Formula	Symmetry	System	Method	Remark	Result	expt.
C₁₉H₁₈FNO	P2₁, no. 4	-	r2SCAN+rVV10	-	quadrupole coupling size (N) 3.84 MHz; highest NQR line (N) 3.06 MHz; field gradient Vzz (F) 27.2 ×10²¹ V/m²; field gradient's asymmetry (F) 0.05	-
TlSbF6	R-3	-	r2SCAN+rVV10	-	largest acousto-optic figure of merit for longitudinal sound 21.08 10⁻¹⁵ s³/kg; largest Brillouin figure n⁷p²/ρv 192.5 10⁻⁹ m² s/kg; change of the mean refractive index with pressure 22.02 10⁻³ per GPa; largest stress-optic coefficient 13.7 per TPa	-
Mo₂Nb₂C₃	C2/m, no. 12	-	r2SCAN	metallic, and in good metals electrons carry most of the heat	bulk over shear modulus 1.85; longitudinal sound speed 6.98 km/s; transverse sound speed 3.92 km/s; mean sound speed 4.36 km/s; Debye temperature 565 K; minimum lattice thermal conductivity 1.6 W/(m K)	-
PuMgK₂O₆	Fm3̄m, no. 225	-	r2SCAN	-	nearest neighbours (Pu–O) 1.96 Å; nearest neighbours (Mg–O) 2.11 Å; nearest neighbours (K–O) 2.88 Å	-
ZrMgN₂	R3̄m, no. 166	-	r2SCAN	-	mean on site force constant (Mg) 122 N/m; mean on site force constant (Zr) 309 N/m; mean on site force constant (N) 204 N/m	-
AlCu₄Ti	Cmmm, no. 65	-	MS-PBEl	-	volume 12.7 Å³/atom	-
brownmillerite C2A	-	-	r2SCAN	-	nearest neighbours (Al–O) 1.75 Å; nearest neighbours (Ca–O) 2.32 Å	-
AgY₅Se₈	I4̄, no. 82	-	HSE12s	-	onset of strong absorption (10 per μm) 3.000 eV; reflectance at 589 nm 26.59 %; refractive index at 589 nm 3.129; extinction coefficient at 589 nm 0.000; refractive index at 193 nm 1.959; extinction coefficient at 193 nm 2.004	-
B3 beryllium selenide	-	-	HSE06	-	calculated least direct gap 5.38 eV	smallest direct gap 5.5 eV (zincblende, direct gap at zone centre)
Sc4GaAs5	Imm2	-	r2SCAN	-	lowest optical phonon at the zone centre (negative if imaginary) 35.38 cm⁻¹	-
MnCuYTe₃	Cmcm, no. 63	calculated at 300 K	r2SCAN+rVV10	-	frequency below which heat is carried (50%) 27 cm-1; frequency below which heat is carried (90%) 83 cm-1	-
spinel Sc₂ZnS₄	-	calculated at 300 K	r2SCAN	-	frequency below which heat is carried (50%) 42 cm-1; frequency below which heat is carried (90%) 131 cm-1	-
TiSc₂CoO₆	R3, no. 146	calculated at 600 K	r2SCAN+U	-	median free path (heat carriers) 21 nm; median speed (heat carriers) 4.0 km/s; median lifetime (heat carriers) 4.1 ps	-
amorphous GeO₂	-	Mn_{Ge}, site-to-site average	HSE06	this method missed its lab check; a learned potential made the glass	vertical level above valence band (charge +1 to 0) 3.37 eV; vertical level below conduction band (charge +1 to 0) 1.85 eV; vertical level above valence band (charge 0 to +1) 0.19 eV; vertical level below conduction band (charge 0 to +1) 5.03 eV; vertical level above valence band (charge 0 to -1) 4.66 eV; vertical level below conduction band (charge 0 to -1) 0.57 eV	-
Sn₈Fe₉Mn₃	R3̄m, no. 166	-	r2SCAN	-	volume 17.0 Å³/atom	-
MnCr6Ga6	Immm	-	PBEsol	-	net magnetic moment 0.32 μB/atom	-
diphosphorus trisulfide	P2₁/c, no. 14	-	r2SCAN+rVV10	-	formation energy -0.19 eV/atom	P2S3 (phase not stated): formation enthalpy -19.2 kcal/mol, or -0.167 eV/atom (298 K)
ULiCsI₆	P3̄1c, no. 163	-	r2SCAN+U	-	net magnetic moment 0.00 μB/atom	-
Ir₂TaB₄	Immm, no. 71	-	PET-OMat-S (machine-learned potential)	-	lowest optical phonon at the zone centre (negative if imaginary) 64.54 cm⁻¹	-
BaNiSn3	I4mm	(100) surface, ending in BaNiSn3 over BaNiSn3	r2SCAN	-	work function 3.61 eV	-
In₄CuPd	I422, no. 97	-	LDA	doubtful	density of states within about 0.2 eV of the Fermi level 0.406 states/eV per atom	-
weberite calcium pyroantimonate	-	-	HSE06	-	calculated band gap 3.78 eV	band gap 4.02 eV
Zn₈BeAs₆	Pmma, no. 51	-	r2SCAN	-	density 5.49 g/cm³; energy above competing phases 20 meV/atom; cohesive energy 2.38 eV/atom	-
ordered Zr₀.₅Ti₀.₅CoIrZn	P4̄m2, no. 115	-	r2SCAN	-	quadrupole coupling size (Co) 6.94 MHz; highest NQR line (Co) 1.38 MHz	-
MnNb₃	Immm, no. 71	-	r2SCAN	-	volume 16.9 Å³/atom	-
CeNiRuGe2	P4/nmm	-	r2SCAN	-	quadrupole coupling size (Ru) 92.5 MHz; highest NQR line (Ru) 27.7 MHz	-
Ni₁₂NbSb₃	P4/mmm, no. 123	-	r2SCAN	-	bulk modulus 192 GPa	-
La5MgIn6	Immm	-	r2SCAN	-	shear modulus 19.2 GPa; Young's modulus 50.8 GPa; Poisson ratio 0.33; density 6.61 g/cm³; hydrostatic bulk modulus 48.5 GPa; universal anisotropy index 4.1	-
Cs3AcNp2Te6	C2/m	237Np Mössbauer spectrum	r2SCAN+rVV10	-	isomer shift against NpAl2 (Np) 25 mm/s	-
Ag6Zn5Al	Cmmm	-	r2SCAN	-	electrons per atom (filled shells, Ag 4d) 9.8; band centre from the Fermi level (filled shells, Ag 4d) -5.59 eV; electrons per atom (filled shells, Zn 3d) 10; band centre from the Fermi level (filled shells, Zn 3d) -7.92 eV; electrons per atom (filled shells, Al 3p) 3.1; band centre from the Fermi level (filled shells, Al 3p) -3.66 eV	-
La2Rh3Si5	Ibam	-	r2SCAN	-	plasma frequency 2.54 eV; rms Fermi velocity 3.02 ×10⁵ m/s; resistivity times mean free path 25.4 ×10⁻¹⁶ Ω m²; lowest plasma frequency 2.11 eV; highest plasma frequency 2.95 eV; resistivity times mean free path along best axis 19.7 ×10⁻¹⁶ Ω m²	-
Al₅Fe₆V	C2/m, no. 12	-	r2SCAN	-	log moment slope with log volume 3.41; hydrostatic bulk modulus 109 GPa	-